Compound & Space group & Functional & Result & lab value \\
\hline
Ca₂ZnIn₂ & C2/m & r2SCAN & width of the hyperbolic region 0.00 eV; average interband ε₂ between 800 and 2500 nm 28 & - \\
Rb₃ZnBr₅ & Pnma & r2SCAN+rVV10 & E_hull 0.0 meV/atom; energy of cohesion 3.00 eV per atom; calculated density 3.89 g/cm³ & Rb3ZnBr5 (phase not stated): density = 3.708 g/cm³ (pycnometry) \\